DFT results

[hybrid DFT (HSE06)] Bi2 Er1 Li3 (P-3m1): computed band gap = 0.0 eV